We ran PBEsol+DMFT on a (11-20)-oriented surface of Cr1 Na1 Se2 [No. 160] (3.7 Å film) and found that its largest lasting moment of a d shell in the paramagnet is 3.156 μB and its largest instantaneous moment of a d shell is 3.418 μB.

We ran PBEsol+DMFT on Cr3 Pt5 [No. 65] and found that its largest lasting moment of a d shell in the paramagnet is 3.607 μB and its largest instantaneous moment of a d shell is 3.832 μB.